First-principles data

r²SCAN run on As2CuLaPd (I-4m2, #119) finished: absorption cross section per unit volume of a small sphere in water from 400 to 700 nm = 18 μm²/μm³, absorption cross section per unit volume of a small sphere in water from 700 to 1350 nm = 6.7 μm²/μm³
r²SCAN run on Cu3Ni2Sc4 (P-3m1, #164) finished: absorption cross section per unit volume of a small sphere in water from 400 to 700 nm = 22 μm²/μm³, absorption cross section per unit volume of a small sphere in water from 700 to 1350 nm = 5.7 μm²/μm³